{"compound": "InSnMoO6", "space_group": "P42nm", "method": "r2SCAN+U and HSE06", "effective e_33 along the optimum direction [C m⁻²]": 0.33, "maximum d_33 over all directions [pC/N]": 1.0, "maximum shear piezoelectric coefficient d [pC/N]": 1.2, "hydrostatic charge coefficient d_h (absolute value) [pC/N]": 0.6, "maximum longitudinal g coefficient [mV m/N]": 6.5, "max. coupling kt² [%]": 0.2}
{"compound": "monoclinic P2Te2O9", "space_group": "Cc, #9", "method": "r2SCAN", "effective e_33 along the optimum direction [C m⁻²]": 0.35, "maximum d_33 over all directions [pC/N]": 6.2, "maximum shear piezoelectric coefficient d [pC/N]": 9.3, "hydrostatic charge coefficient d_h (absolute value) [pC/N]": 4.2, "maximum longitudinal g coefficient [mV m/N]": 48.9, "max. coupling kt² [%]": 1.4}
{"compound": "tetragonal Ga2TeSe2", "space_group": "I41md, #109", "method": "r2SCAN+rVV10 and r2SCAN", "effective e_33 along the optimum direction [C m⁻²]": 0.06, "maximum d_33 over all directions [pC/N]": 1.5, "maximum shear piezoelectric coefficient d [pC/N]": 2.7, "hydrostatic charge coefficient d_h (absolute value) [pC/N]": 1.2, "maximum longitudinal g coefficient [mV m/N]": 21.8, "max. coupling kt² [%]": 0.1}
{"compound": "monoclinic LaMoO4Br", "space_group": "Pc, #7", "method": "r2SCAN", "effective e_33 along the optimum direction [C m⁻²]": 1.29, "maximum d_33 over all directions [pC/N]": 19.3, "maximum shear piezoelectric coefficient d [pC/N]": 23.1, "hydrostatic charge coefficient d_h (absolute value) [pC/N]": 2.6, "maximum longitudinal g coefficient [mV m/N]": 143, "max. coupling kt² [%]": 11.5}